First-principles data

Crystal, Method, Remark, Ideal work of separation (unrelaxed) [J m-2], Interface distance d [Å], Work function Φ of the contact [eV], E_vac(with sheet) − E_vac(without sheet) [eV]
graphite contact to 1L GaS, r2SCAN+rVV10, -, 0.285, 3.413, 4.338, 0.201
Rh(110) contact to 1L Sb2Te3, r2SCAN+rVV10, the sheet didn't stay whole, 3.758, 1.501, 4.558, -0.106
monolayer arsenene on ZrSiS, r2SCAN+rVV10, -, 0.262, 3.337, 4.815, 0.026
Zn(0001) contact to 1L PdSe2, r2SCAN+rVV10, -, 0.495, 2.84, 4.330, 0.212